At the DFT-HSE06 level, KPdPaTe3 (space group Cmcm) shows a calculated minimum direct energy gap of 1.22 eV, a calculated band gap including spin-orbit coupling of 0.91 eV and a calculated spin-orbit-corrected direct band-gap energy of 1.09 eV.